Computed values

Calculations on HgMg₂BN₃ in #194 with PET-OMat-S (machine-learned potential) yield a heat of formation of -0.4 eV per atom.